Computed values

| formula | functional | closest atomic contact across the interface [Å] | interface dipole Δ [eV] |
|---|---|---|---|
| Nb<sub>2</sub>Se<sub>3</sub>(10-1) on AgGaSe<sub>2</sub>(110) | r²SCAN+rVV10 | 3.10 | 0.13 |